Computed values

When BaSeCl (space group Immm) is calculated with DFT-r2SCAN, the unit-cell volume (Z = 4) is 408.9 Å³. When Mg2InB2 (space group R-3m) is calculated with r²SCAN+rVV10, the unit-cell volume (hexagonal axes, 15 atoms) is 215.4 Å³. When CuAlGeTe4 (space group I-4, #82) is calculated with r²SCANh, the unit-cell volume is 415.0 Å³ and the number of atoms in the cell is 14. We ran DFT-PBEsol on RhCo2Ni8 (space group C2/m, #12) and found that its unit-cell volume is 235.8 Å³ and its number of formula units Z is 2. We ran PET-MAD-S 1.6 (machine-learned potential) on W3Al8 (space group C2/m, #12) and found that its unit-cell volume is 328.1 Å³ and its number of atoms in the cell is 22. When RbNa5Se3 (space group P-3m1) is calculated with DFT-r2SCAN, the unit-cell volume is 516.4 Å³ and the number of formula units Z is 2. When Ca2Au2In (space group Immm) is calculated with DFT-r2SCAN, the unit-cell volume is 246.4 Å³ and the number of atoms in the cell is 10. We ran EAM (force field) on TiAg (space group P4/nmm) and found that its unit-cell volume (Z = 2) is 70.81 Å³. We ran DFT (LDA) on Zr5CN4 (space group I4/m, #87) and found that its unit-cell volume (Z = 2) is 236.7 Å³. When Y6Sc2CN (space group P4/mmm, #123) is calculated with DFT (LDA), the unit-cell volume (Z = 1) is 227.8 Å³. When AlTi35N40 (space group P4mm, #99) is calculated with DFT-r2SCAN, the unit-cell volume is 768.4 Å³ and the number of atoms in the cell is 76. When CaLiSn (space group I4/mmm, #139) is calculated with WC, the unit-cell volume (Z = 4) is 307.0 Å³. When K2Cu3US5 (space group Cmcm) is calculated with r²SCAN+rVV10, the unit-cell volume (44 atoms) is 943.8 Å³ and the volume per atom is 21.45 Å³. When wurtzite InAs is calculated with DFT-PBEsol, the unit-cell volume is 113.0 Å³ and the number of formula units Z is 2. We ran HSE06+D3 on antifluorite Na2Se and found that its unit-cell volume (Z = 4) is 289.6 Å³. We ran DFT-PBEsol on Fe3IrPtNi (space group P4mm, #99) (remark: not the ground state) and found that its unit-cell volume is 75.38 Å³, its number of atoms in the cell is 6 and its volume per atom is 12.56 Å³. When KNi4Sb2 (space group R-3m, #166) is calculated with r²SCAN+rVV10, the unit-cell volume (hexagonal axes, 21 atoms) is 392.9 Å³ and the volume per atom is 18.71 Å³. We ran HSE06+D3 on FeCN3H6S2 (space group C2/c, #15) and found that its unit-cell volume is 631.8 Å³ and its number of formula units Z is 4. We ran SevenNet-0 (machine-learned potential) on W3Mo2C5 (space group P-6m2, #187) and found that its unit-cell volume (10 atoms) is 105.2 Å³. When CsK2CdF5 (space group Immm, #71) is calculated with DFT-r2SCAN, the unit-cell volume is 350.1 Å³ and the number of atoms in the cell is 18. When Co2NiSn (space group Fm-3m, #225) is calculated with DFT-PBEsol, the unit-cell volume is 199.7 Å³ and the number of formula units Z is 4. When delafossite AgAlO2 (space group R-3m) is calculated with DFT-r2SCAN, the unit-cell volume (hexagonal axes, 12 atoms) is 132.1 Å³. When PtSSe (space group C2/m, #12) is calculated with optB88-vdW, the unit-cell volume is 247.6 Å³ and the number of formula units Z is 4. When C8H6BrN3O2 (space group P-1, #2) is calculated with r²SCAN+rVV10, the unit-cell volume is 420.8 Å³ and the number of atoms in the cell is 40. We ran r²SCAN+U on Ni3Mn4ThO12 (space group Im-3) and found that its unit-cell volume (40 atoms) is 402.8 Å³ and its volume per atom is 10.07 Å³. When CoPdSbAs (space group Pmm2, #25) is calculated with DFT-PBEsol, the unit-cell volume is 133.2 Å³ and the number of atoms in the cell is 8. We ran DFT-r2SCAN on Cu4Hg8Ga3NbS16 (space group I-4) and found that its unit-cell volume (64 atoms) is 1424 Å³. We ran DFT-HSE06 on InAlSe2 (space group C2/c, #15) and found that its unit-cell volume is 447.3 Å³ and its number of formula units Z is 4. When VW3 (space group Immm) is calculated with SevenNet-0 (machine-learned potential), the unit-cell volume (8 atoms) is 124.7 Å³ and the volume per atom is 15.59 Å³. When Pd4PtIn5 (space group P4/mmm, #123) is calculated with DFT-r2SCAN, the unit-cell volume is 174.8 Å³, the number of atoms in the cell is 10 and the volume per atom is 17.48 Å³. We ran MACE-MPA-0 (machine-learned potential) on CaZnO2 (space group P3m1, #156) and found that its unit-cell volume (Z = 1) is 60.62 Å³. We ran PET-MAD-S 1.6 (machine-learned potential) on KYHfTiO6 (space group F-43m, #216) and found that its unit-cell volume (Z = 4) is 499.4 Å³.